Calculated properties

CrO6V2 (space group P-1, #2)
functional: r2SCAN+U
avg. Bader vol. (Cr): 7.9 Å^3
avg. Bader vol. (V): 7.6 Å^3
avg. Bader vol. (O): 15.1 Å^3

Cr5FeRh6 (space group Immm, #71)
functional: r2SCAN
avg. Bader vol. (Cr): 10.3 Å^3
avg. Bader vol. (Fe): 10.7 Å^3
avg. Bader vol. (Rh): 16.5 Å^3

Ni5Pt2Rh5 (space group C2/m, #12)
functional: r2SCAN
avg. Bader vol. (Ni): 10.4 Å^3
avg. Bader vol. (Rh): 14.2 Å^3
avg. Bader vol. (Pt): 16.1 Å^3

HfNiO6Te (space group P-31c, #163)
functional: r2SCAN+U
avg. Bader vol. (Ni): 9.9 Å^3
avg. Bader vol. (Hf): 10.0 Å^3
avg. Bader vol. (Te): 8.4 Å^3
avg. Bader vol. (O): 12.8 Å^3

Ga4GeMg2 (space group I4/mmm, #139)
functional: r2SCAN
avg. Bader vol. (Mg): 6.5 Å^3
avg. Bader vol. (Ga): 23.2 Å^3
avg. Bader vol. (Ge): 25.9 Å^3

K3PuO4(OH)2·2H2O (space group P21/c, #14)
functional: r2SCAN+U
avg. Bader vol. (K): 19.1 Å^3
avg. Bader vol. (Pu): 13.6 Å^3
avg. Bader vol. (O): 16.9 Å^3
avg. Bader vol. (H): 1.8 Å^3

CuNi8Sc3 (space group R3m, #160)
functional: r2SCAN
avg. Bader vol. (Sc): 10.4 Å^3
avg. Bader vol. (Ni): 13.6 Å^3
avg. Bader vol. (Cu): 13.9 Å^3

Cl6KTl2Y (space group P21/c, #14)
functional: r2SCAN+rVV10
avg. Bader vol. (K): 20.6 Å^3
avg. Bader vol. (Tl): 31.8 Å^3
avg. Bader vol. (Y): 13.8 Å^3
avg. Bader vol. (Cl): 33.9 Å^3